First-principles data

formula, space group, case, method, remark, result, experiment
rhombohedral MgS, R3m, -, r2SCAN, -, electronic permittivity 3.76; ionic permittivity 2.54; refractive index 1.94; birefringence 0.014; reflectance below the gap 0.102; electronic polarisability 5.19 Å³ per formula unit, "MgS (Fm-3m): refractive index = 2.271 (at 589 nm, 298 K); MgS (rock-salt, Fm-3m): electronic permittivity = 5.11"
HfZrGe, P-62m, -, r2SCAN, -, bulk modulus 135 GPa, -
monoclinic Mn₂Pd₂Sr₂SiGe₃, C2, -, HISS, doubtful, volume 20.0 Å³ per atom, -
MgIn2Ga, I-4m2, -, r2SCAN, -, energy of formation -0.02 eV per atom, -
triclinic PtSi₃As₂, P1, "Ge at the As position, Wyckoff site 1a, x = 0.44, y = 0.69, z = 0.31", HSE06, -, transition level above valence band (0/-1) 0.00 eV; transition level below conduction band (0/-1) 0.76 eV, -
K2Mg2AsP, P4mm, -, r2SCAN+rVV10 shifted to the HSE06 gap, -, theoretical onset above band gap 0.09 eV; onset of direct absorption at 10 per μm 3.27 eV; direct absorption at 589 nm 0.00 per μm; efficiency of an ideal solar cell 0.5 μm thick by direct absorption 14.1 %, -
MnCdGe2As4, I-4, -, MACE-MPA-0 (machine-learned potential), -, elastic constant C44 19.46 GPa; Poisson's ratio (Hill average) 0.362; longitudinal speed of sound in a polycrystal 3.784 km/s; transverse speed of sound in a polycrystal 1.758 km/s; elastic Debye temperature 201.1 K, -
monoclinic Zn₄YLa₃Ca₄, Cm, -, LDA, -, theoretical band gap 0.00 eV, -
α-MgCl₂, -, -, HSE06, -, theoretical band gap 6.91 eV, band gap = 9.2 eV
P2-CoNaO₂, -, -, PBEsol, -, hole mass (harmonic mean over directions) 4.424 m_e, -
α2-Ti₃Al(101̄0) on a cubic HfN(100) substrate, -, -, r2SCAN+rVV10, -, work of separation 3.18 J/m²; shortest distance across 2.18 Å; contact potential 1.52 eV, -
inverse perovskite BaLiF₃, -, -, r2SCAN, -, mean electron mass 0.61 electron masses, -